Calculated properties

- Pb2CdSnTe4 (P4mm): r2SCAN meta-GGA unit cell volume 261.2 Å³, number of atoms in the cell 8, volume per atom 32.65 Å³
- Re₂O₄Cl₅ (P1): r²SCAN+rVV10 unit cell volume (11 atoms) 234.3 Å³, volume per atom 21.30 Å³
- CsRbAgP (Ama2): HSE06 hybrid DFT cell volume V (16 atoms) 542.3 Å³
- Na3VTe4 (P-43m): HSE06 hybrid DFT unit cell volume (8 atoms) 434.1 Å³